First-principles data

When TiTa5C5 [C2/m] is calculated with r2SCAN, from the optical spectrum, the plasma energy of the free electrons is 3.94 eV.